Simulation summary

Formula  Space group  Method  Theoretical VBM–CBM gap [eV]
Y2Ir3Al5  Cmc21  r²SCAN  0.00
ZnIn2TeS3  P1  HSE06  2.02